Simulation summary

AgTlTe (space group Cmcm) was studied in HSE06 (remark: doubtful: it includes the strain energy of another functional's geometry), where its energy relative to the Pnma structure equals 9.94 meV/atom.
ordered NbSe0.5S0.5 (space group Pmm2) (superlattice, 4/4 stacking) was studied in SOGGA, where its volume equals 16.0 Å³/atom.